| compound | symmetry | case | functional | remark | result |
|---|---|---|---|---|---|
| ZnGa₂GeN₄ | #121 | carbon substituting for nitrogen (C_N) | hybrid DFT (HSE06) | - | (0/-1) level relative to the valence band maximum 1.22 eV; (0/-1) level's depth below the conduction band minimum 1.77 eV |
| CaAlGeH | #156 | - | DFT (PBEsol) | doubtful: the gap is so narrow that the bands may be inverted | hole conductivity effective mass (directional harmonic mean) 0.239 m_0 |
| magnesium cadmium oxide MgCdO₂ | #166 | electrons | r2SCAN+SOC | - | Seebeck coefficient α for a doping density of 1e+18/cm³ at 300 K -320 μV K⁻¹; Seebeck coefficient α for a doping density of 1e+19/cm³ at 300 K -141 μV K⁻¹; Seebeck coefficient α for a doping density of 1e+20/cm³ at 300 K -38 μV K⁻¹ |
| HgZn2Se3 | Cc | La on Hg's site | hybrid DFT (HSE06) | - | (+1/0) level relative to the valence band maximum 1.44 eV; (+1/0) level's depth below the conduction band minimum 0.00 eV |
| molybdenum selenide Mo₉Se₁₁ | #176 | T/K = 600 | DFT (r2SCAN) | - | upper cut-off frequency enclosing 50% of the integrated spectral thermal conductivity κ(ω) for 100 nm grains 29 1/cm; upper cut-off frequency enclosing 90% of the integrated spectral thermal conductivity κ(ω) for 100 nm grains 58 1/cm |
| calcium manganese palladium phosphide Ca₂MnPd₇P₃ | #119 | - | DFT (r2SCAN) | - | bulk modulus K 128 GPa |
| amorphous Ni77N23 | - | - | DFT (r2SCAN) | a learned potential made the glass | mass per unit volume 7.849 g/cc; average number of nearest neighbors per atom 10.417; mean bond length 2.395 angstrom; energy of formation from the elements 0.153 eV/atom |
| manganese titanium oxide MnTi₂O₅ | #63 | - | r2SCAN+U and HSE06 | - | static relative permittivity 23.6 |
| palladium gold selenide Pd₇AuSe₂ | #139 | - | DFT (r2SCAN) | - | volume-specific absorption cross-section σ_abs/V of a small sphere in H₂O (400–700 nm) 18 μm²/μm³; volume-specific absorption cross-section σ_abs/V of a small sphere in H₂O (700–1350 nm) 5.6 μm²/μm³ |
| Mg3Pd3Ga2 | Cmcm | - | DFT (r2SCAN) | - | volume-specific absorption cross-section σ_abs/V of a small sphere in H₂O (400–700 nm) 25 μm²/μm³; volume-specific absorption cross-section σ_abs/V of a small sphere in H₂O (700–1350 nm) 2.6 μm²/μm³ |
| Y3Rh7Pt2 | R-3m | - | DFT (r2SCAN) | - | L* 83; a* 1; b* coordinate in CIELAB colour space 3; chroma C* 3 |
| intermetallic TaV₂Rh | #40 | - | DFT (r2SCAN) | - | Fermi-level DOS projected onto Ta 5d orbitals (per eV per Ta atom) 0.30; Fermi-level DOS projected onto V 3d orbitals (per eV per V atom) 0.64; Fermi-level DOS projected onto Rh 4d orbitals (per eV per Rh atom) 0.26 |
| zinc metagermanate ilmenite | - | - | rev-vdW-DF2 | - | formation energy per atom -1.69 eV/atom |
| Mn3Pd7 | C2/m | spins ferromagnetic | DFT (PBEsol) | - | formation energy per atom -0.19 eV/atom |
| jacobsite (manganous ferrite) | - | - | r2SCAN+U | - | C11 230 GPa; C12 143 GPa; C44 84.8 GPa |
| CaZrSb | I4/mmm | - | r2SCAN+rVV10 | - | minimum zirconium–antimony bond distance d_min 3.07 angstrom; minimum calcium–antimony bond distance d_min 3.18 angstrom |
| Co₂AlSi₂ (11-20) [P-3m1]/MoS₂ (0001) [P6₃/mmc] | - | - | r2SCAN+rVV10 | - | minimum interfacial distance 2.17 angstrom; dipole potential step across the interface 0.18 eV |
| La₂MnAgAs₂O₂ | #115 | - | DFT (r2SCAN) | - | maximum phonon wavenumber 503 1/cm; phonon band center 187 1/cm; T_D derived from the average phonon frequency 358 K; largest phonon band gap 40 1/cm; zero-point vibrational energy 34.7 meV/atom; specific heat at constant volume at 298 K 0.294 kJ/(kg K) |
| barium gold scandium telluride BaAuScTe₃ | #62 | - | r2SCAN+rVV10 | - | distance to the convex hull 13 meV/atom; atomisation energy per atom 4.29 eV/atom; crystal density 6.95 g/cc; formation energy with SOC -1.315 eV/atom |
| V₆O₁₃ (hexavanadium tridecaoxide) | #8 | - | r2SCAN+U | - | spin polarisation of the current 100 % |
| HfTi₃Si₂C₆ | #156 | (0001)-plane biaxial strain: +1.5%, cell clamped out of plane | DFT (PBEsol) | - | computed band gap 0.81 eV |
| R-3m RbHoSe2(0001) on R-3m RbLuSe2(0001), fit 2 | - | - | r2SCAN+rVV10 with HSE06 band edges | 4f levels left out | valence band step from RbLuSe₂ to RbHoSe₂ -0.0739 eV; conduction band step from RbLuSe₂ to RbHoSe₂ -0.165 eV |
| sodium iron tin oxide NaFeSnO₄ | #14 | - | r2SCAN+U | - | magnetization M 0.00 Bohr magnetons per atom |
| ZrTiO₄ (zirconium titanate) | #13 | Ti 2p3/2 core level | hybrid DFT (HSE06) | - | binding energy with respect to the top of the valence band 454.97 eV |
| barium iridium oxide Ba₃Ir₂O₉ | #187 | - | hybrid DFT (HSE06) | - | formation energy per atom -1.66 eV/atom |
| Ru2WAl | P4/mmm | - | DFT (r2SCAN) | - | L* 78; a* 3; b* coordinate in CIELAB colour space 1; chroma C* 3 |
| Lu(BH₄)₃ | #226 | - | hybrid DFT (HSE06) | - | computed min. direct gap 6.03 eV; computed energy gap including spin-orbit interaction 5.95 eV |
| ZnTe (zinc telluride) | #181 | +6.75% shear deformation between [0001] and [1-100] | PET-OMAD-S (machine-learned potential) | - | lowest ω_opt(Γ) (< 0 if imaginary) 44.72 1/cm |
| La2NiAu3Al4 | P-4m2 | - | DFT (r2SCAN) | - | bulk modulus K 104 GPa |
| C₁₅H₁₄N₂OSe | #2 | - | r2SCAN+rVV10 | - | minimum carbon–hydrogen bond distance d_min 1.08 angstrom; NN C–C separation 1.35 angstrom; minimum carbon–nitrogen bond distance d_min 1.36 angstrom; minimum carbon–oxygen bond distance d_min 1.36 angstrom; minimum carbon–selenium bond distance d_min 1.83 angstrom |
| copper aluminum oxide Cu₂Al₂O₅ | #166 | - | DFT (r2SCAN) | - | volume per atom 10.1 Å3/atom |
| InAl₂P₂Sb | #44 | - | PET-OMAD-S (machine-learned potential) | - | Debye characteristic temperature from elastic data 311.4 K |